Simulation summary

At the OFR2 level, tetragonal Pd2AuCu (space group P4/mmm) shows a density of electronic states g(E) within roughly 0.2 eV on either side of the Fermi level of 0.745 states/eV per atom and a mean Fermi speed of 4.132 10⁵ m/s.
At the r²SCAN shifted to the HSE06 gap level, Mg2AsN3 (space group Cmc21) shows a RI (long-wavelength limit) of 2.06, an ion-clamped dielectric constant of 4.26, a n(589 nm) of 2.11, a Δn(λ → ∞) of 0.030, a birefringence at 589 nm of 0.036 and an Abbe value of 30.
According to r²SCAN, orthorhombic La2Ni2Ga (space group Cmmm) has a nearest-neighbour Ni–Ni distance of 2.47 Å, a Ni–Ga nearest-neighbor distance of 2.74 Å and a La–Ni nearest-neighbor distance of 2.93 Å.
According to r²SCAN+U, orthorhombic K2Zn4Mn2Si4O15 (space group Imm2) has a hole effective mass along the b axis of 8.0 m0 and an effective mass of holes in the a direction of 25 m0.